crystal	space group	system	theory	formation energy for EF in the middle of the band gap [eV]
tetragonal CsAgO	I4/mmm, tetragonal	point defect N_O, in the growth regime where the defect forms most readily	r²SCAN+rVV10 with HSE06 band edges	3.46